α-gallium fluoride / PET-OMATPES (a learned potential that was trained on r2SCAN), at its own relaxed structure and not DFT's / ΔH_f: -2.88 eV per atom [experiment: formation enthalpy -1163 kJ/mol (298 K)]
CdBe3S3Se in Pmm2, uniaxial strain ε = +3% along [100] / TM / volume per atom: 17.5 Å³/atom